Calculated properties

tetragonal Be2ZrGeN4 (space group I-42m) was studied in DFT-r2SCAN, where its volume of the conventional unit cell (Z = 2) equals 163.2 Å³.

Within DFT-PBEsol, tetragonal WFeIr6 (space group P4/mmm) is found to have a volume of the conventional unit cell of 111.5 Å³, a number of formula units Z of 1 and a volume per atom of 13.93 Å³.

orthorhombic Ca2PbO4 (dicalcium lead tetraoxide) (space group Pbam) was studied in r2SCAN+rVV10, where its volume of the conventional unit cell (14 atoms) equals 191.1 Å³ and its volume per atom equals 13.65 Å³.

Within PET-OMat-S (machine-learned potential), orthorhombic V3IrRh (space group Cmmm) is found to have a volume of the conventional unit cell of 276.8 Å³ and a number of atoms in the cell of 20.

Within DFT-HSE06, trigonal AlSiTe3 (space group P-31m) is found to have a volume of the conventional unit cell (Z = 2) of 315.3 Å³.

Within r2SCAN+rVV10, cubic V2MoCr (space group Fm-3m) is found to have a volume of the conventional unit cell of 210.5 Å³, a number of atoms in the cell of 16 and a volume per atom of 13.16 Å³.

columbite titanium(IV) oxide was studied in PET-MAD-S 1.6 (machine-learned potential), where its volume of the conventional unit cell equals 122.7 Å³ and its number of formula units Z equals 4.

Within DFT-r2SCAN, rhombohedral BeSe (beryllium selenide) (space group R3m) is found to have a volume of the conventional unit cell (hexagonal axes, Z = 15) of 516.3 Å³ and a volume per atom of 17.21 Å³.

HgZnSTe (space group P3m1) was studied in DFT (LDA), where its volume of the conventional unit cell equals 103.8 Å³ and its number of formula units Z equals 1.

Within DFT-r2SCAN, tetragonal MgRh4ZnTe2 (space group P4mm) is found to have a volume of the conventional unit cell of 159.4 Å³, a number of atoms in the cell of 8 and a volume per atom of 19.92 Å³.

Within DFT-r2SCAN, hexagonal Hf (hafnium metal) (space group P6/mmm) is found to have a volume of the conventional unit cell (3 atoms) of 66.18 Å³.

monoclinic CsTlO2 (space group C2/m) was studied in SevenNet-0 (machine-learned potential), where its volume of the conventional unit cell (Z = 2) equals 153.1 Å³ and its volume per atom equals 19.14 Å³.

Within DFT-PBEsol, monoclinic Cs2RbCuWSeS4 (space group P2_1/m) is found to have a volume of the conventional unit cell (Z = 2) of 665.6 Å³.

monoclinic C5H4MnN2O5 (space group P2_1) was studied in r2SCAN+rVV10, where its volume of the conventional unit cell (Z = 2) equals 344.4 Å³.

BeMg2O3 (space group Imm2) was studied in MACE-MPA-0 (machine-learned potential), where its volume of the conventional unit cell equals 124.5 Å³ and its number of atoms in the cell equals 12.

Ni (nickel) was studied in DFT-r2SCAN, where its volume of the conventional unit cell equals 42.09 Å³, its number of atoms in the cell equals 4 and its volume per atom equals 10.52 Å³.

orthorhombic Co4HfZrGe4 (space group Cmmm) was studied in DFT-r2SCAN, where its volume of the conventional unit cell equals 286.6 Å³ and its number of atoms in the cell equals 20.

trigonal Cs2PtC2 (space group P-3m1) was studied in DFT-r2SCAN, where its volume of the conventional unit cell equals 146.1 Å³ and its number of formula units Z equals 1.

Within DFT-r2SCAN, La3In2Ge (space group P-3m1) is found to have a volume of the conventional unit cell of 175.2 Å³ and a number of formula units Z of 1.

rhombohedral Th2TeI2 (space group R-3m) was studied in DFT-PBE, where its volume of the conventional unit cell (hexagonal axes) equals 553.4 Å³, its number of atoms in the cell equals 15 and its volume per atom equals 36.89 Å³.

Within AM05, trigonal TiCoNiSi6 (space group P3m1) is found to have a volume of the conventional unit cell (Z = 1) of 124.9 Å³.

Na2O (space group Fd-3m) was studied in PET-OMAD-S (machine-learned potential), where its volume of the conventional unit cell (24 atoms) equals 980.5 Å³.

trigonal ZnMnN2 (space group P3m1) was studied in DFT-r2SCAN, where its volume of the conventional unit cell equals 39.52 Å³, its number of atoms in the cell equals 4 and its volume per atom equals 9.880 Å³.

Within mBEEF, NaLiPdF6 (space group P312) is found to have a volume of the conventional unit cell of 110.7 Å³ and a number of formula units Z of 1.